DFT results

When tetragonal SrPO3 (I4/mmm) is calculated with r²SCAN, the unit cell volume (Z = 4) is 218.2 Å³.

When tetragonal Sr2AgAu4Zn3 (P-4m2) is calculated with r²SCAN, the unit cell volume (10 atoms) is 217.4 Å³ and the volume per atom is 21.74 Å³.

We ran GGA-PBE on cubic perovskite CaMoO3 and found that its unit cell volume (Z = 1) is 61.94 Å³.

When CdZn3O4 (P-4m2) is calculated with r²SCAN, the unit cell volume is 102.3 Å³ and the number of formula units Z is 1.

When LaY2In (I-4m2) is calculated with MACE-MPA-0 (machine-learned potential), the conventional cell volume (Z = 2) is 240.4 Å³ and the volume per atom is 30.05 Å³.

We ran rev-vdW-DF2 on B2 ScAg (Pm-3m) and found that its cell volume V is 39.73 Å³ and its number of atoms in the cell is 2.

We ran PET-MAD-S 1.6 (machine-learned potential) on orthorhombic TiMo (Cmmm) and found that its unit-cell volume is 63.95 Å³ and its number of formula units Z is 2.

We ran r2SCAN+rVV10 on monoclinic Pu2HBr3 (C2/m) and found that its unit cell volume (Z = 4) is 631.4 Å³.